Computed values

Formula; Symmetry; System; Functional; SCPH phonon entropy S_ph(1200 K) from an ML potential with an r²SCAN correction [J/(mol K)]; Minimum T with no imaginary phonon modes (SCPH + r²SCAN-corrected MLIP) [K]; SCPH anharmonicity σ at T = 1200 K excluding zero-point fluctuations (interatomic potential corrected to the r2SCAN level)
C15 CaPt2; Fd-3m; temperature: 1200; self-consistent phonons (a learned potential corrected by r2SCAN, on DFT's structure as the potential relaxed it when warm); 218.7; 0.0; 0.37